DFT results

Formula & Space group & Functional & Result \\
\hline
hexagonal AgAuAl$_2$O$_4$ & P-6m2, No. 187 & r²SCAN & rms vibrational amplitude of silver along a single axis at T = 298 K 0.077 Å; rms vibrational amplitude of gold along a single axis at T = 298 K 0.066 Å; rms vibrational amplitude of aluminum along a single axis at T = 298 K 0.061 Å; rms vibrational amplitude of oxygen along a single axis at T = 298 K 0.066 Å \\
PbFCl-type samarium oxide chloride & - & r²SCAN & rms vibrational amplitude of samarium along a single axis at T = 298 K 0.072 Å; rms vibrational amplitude of oxygen along a single axis at T = 298 K 0.079 Å; rms vibrational amplitude of chlorine along a single axis at T = 298 K 0.107 Å \\
monoclinic NaGeO(AsO$_4$) & C2/c, No. 15 & r²SCAN & rms vibrational amplitude of sodium along a single axis at T = 298 K 0.109 Å; rms vibrational amplitude of germanium along a single axis at T = 298 K 0.062 Å; rms vibrational amplitude of arsenic along a single axis at T = 298 K 0.059 Å; rms vibrational amplitude of oxygen along a single axis at T = 298 K 0.082 Å \\
triclinic Ba$_3$Te$_4$O$_{11}$ & P-1, No. 2 & r²SCAN & rms vibrational amplitude of barium along a single axis at T = 298 K 0.115 Å; rms vibrational amplitude of tellurium along a single axis at T = 298 K 0.112 Å; rms vibrational amplitude of oxygen along a single axis at T = 298 K 0.145 Å \\
orthorhombic MnPd$_2$ & Pnma, No. 62 & r²SCAN & rms vibrational amplitude of manganese along a single axis at T = 298 K 0.081 Å; rms vibrational amplitude of palladium along a single axis at T = 298 K 0.076 Å \\
LaAuSb & P63/mmc & r2SCAN+rVV10 & rms vibrational amplitude of lanthanum along a single axis at T = 298 K 0.084 Å; rms vibrational amplitude of gold along a single axis at T = 298 K 0.107 Å; rms vibrational amplitude of antimony along a single axis at T = 298 K 0.083 Å \\
orthorhombic La$_3$MoO$_7$ & P2$_1$2$_1$2$_1$, No. 19 & r2SCAN+U & rms vibrational amplitude of lanthanum along a single axis at T = 298 K 0.075 Å; rms vibrational amplitude of molybdenum along a single axis at T = 298 K 0.062 Å; rms vibrational amplitude of oxygen along a single axis at T = 298 K 0.093 Å \\
rhombohedral Na$_6$Pb$_3$P$_4$S$_{16}$ & R3m, No. 160 & r²SCAN & rms vibrational amplitude of sodium along a single axis at T = 298 K 0.203 Å; rms vibrational amplitude of lead along a single axis at T = 298 K 0.144 Å; rms vibrational amplitude of phosphorus along a single axis at T = 298 K 0.114 Å; rms vibrational amplitude of sulfur along a single axis at T = 298 K 0.135 Å \\
HgAu2F8 & P4/mcc & r²SCAN & rms vibrational amplitude of mercury along a single axis at T = 298 K 0.111 Å; rms vibrational amplitude of gold along a single axis at T = 298 K 0.112 Å; rms vibrational amplitude of fluorine along a single axis at T = 298 K 0.153 Å \\
rhombohedral Fe$_3$Co$_3$Si$_2$ & R3m, No. 160 & r²SCAN & rms vibrational amplitude of iron along a single axis at T = 298 K 0.056 Å; rms vibrational amplitude of cobalt along a single axis at T = 298 K 0.057 Å; rms vibrational amplitude of silicon along a single axis at T = 298 K 0.062 Å \\
rhombohedral CsGdS$_2$ & R-3m, No. 166 & r2SCAN+rVV10 & rms vibrational amplitude of cesium along a single axis at T = 298 K 0.127 Å; rms vibrational amplitude of gadolinium along a single axis at T = 298 K 0.085 Å; rms vibrational amplitude of sulfur along a single axis at T = 298 K 0.092 Å \\
trigonal HfZr$_2$Se$_6$ & P-3m1, No. 164 & r2SCAN+rVV10 & rms vibrational amplitude of hafnium along a single axis at T = 298 K 0.090 Å; rms vibrational amplitude of zirconium along a single axis at T = 298 K 0.093 Å; rms vibrational amplitude of selenium along a single axis at T = 298 K 0.084 Å \\